Computed values

Crystal  Symmetry  Case  Theory  Result
KPtIO6  P312  at 600 K  r²SCAN  cutoff frequency for 50% of the phonon heat transport 70 cm^-1; cutoff frequency for 90% of the phonon heat transport 208 cm^-1
La2RhAl3  R-3m  -  r²SCAN  calculated bandgap 0.00 eV